Simulation summary

HoIr in Pm$\bar{3}$m / optB88-vdW (remark: 4f moments left out) / spin moment of Ir: 0.00 μB